Formula, Symmetry, Case, Functional, Remark, Result
Ni3AgCuIn3, "Pmm2, No. 25", -, DFT (r2SCAN), -, E_form 0.1 eV/atom
TaW3, "P4/mmm, No. 123", "neutral tantalum vacancy (V(Ta)), in the tantalum-rich limit", DFT (r2SCAN), -, E_f (unrelaxed) 5.32 eV; change in total magnetic moment 0.0 μB
ZnNiCoF6, "P-31c, No. 163", -, r²SCAN+U, -, dNN(Ni–F) 2.03 Å; dNN(Zn–F) 2.03 Å; dNN(Co–F) 2.04 Å
gallium metaphosphate, "Cc, No. 9", -, DFT (r2SCAN), -, piezoelectric stress coefficient e33 maximized over crystal orientation 0.19 C/m²; maximum longitudinal piezoelectric coefficient d33* 1.9 pC/N; maximum shear piezoelectric response d_shear 2.3 pC/N; magnitude of the hydrostatic piezoelectric strain constant 1.7 pC/N; maximum longitudinal g coefficient 36.6 mV m/N; max. coupling kt² 0.7 %
orthorhombic MgGeN2(100)/orthorhombic ScAlN2(010) [wurtzite (10-10)] interface, -, -, r²SCAN+rVV10 with HSE06 band edges, -, valence band offset ΔEv (positive if lower in the substrate) 0.11 eV; conduction band offset ΔEc (positive if lower in the substrate) 0.07 eV
Sr3W2O9, "R-3c, No. 167", -, DFT (r2SCAN), elastically unstable, single-crystal elastic constant C11 172 GPa; single-crystal elastic constant C12 64.8 GPa; single-crystal elastic constant C13 31.9 GPa; single-crystal elastic constant C33 153 GPa; single-crystal elastic constant C44 -21.4 GPa; single-crystal elastic constant C14 -6.0 GPa
Ni3Cu2Al, P-3m1, -, DFT (r2SCAN), -, average energy of a set of vacancies 1.60 eV
Ba2AlSn2F11, "P32, No. 145", -, DFT (r2SCAN), -, barium 5p occupation number per atom 5.9; centroid of the occupied Ba 5p PDOS (E_VBM = 0) -10.77 eV; aluminum 3p occupation number per atom 0.5; centroid of the occupied Al 3p PDOS (E_VBM = 0) -4.99 eV; tin 5s occupation number per atom 1.7; centroid of the occupied Sn 5s PDOS (E_VBM = 0) -2.98 eV
cubic ZnSe(110) covered by cubic ZnGa2O4(110), -, -, r²SCAN+rVV10, -, ideal work of separation (W_sep) 1.00 J/m²; shortest distance across the interface 1.97 Å; dipole potential step across the interface -0.11 eV
Cs2BaCeO4, "P2/m, No. 10", -, hybrid DFT (HSE06), -, calculated Eg 3.6 eV
ScZr2Ag, P4mm, -, DFT (r2SCAN), -, modulus of elasticity in shear 40.0 GPa; modulus of elasticity in tension 104 GPa; transverse contraction ratio 0.30; crystallographic density Dx 6.37 g/cm3; bulk modulus of elasticity 87.2 GPa; AU 1.1
MgCdSTe, "P3m1, No. 156", under uniaxial strain of -0.5% in the [0001] direction, DFT (PBEsol), doubtful, average high-frequency dielectric constant 6.262; n∞ (orientational average) 2.502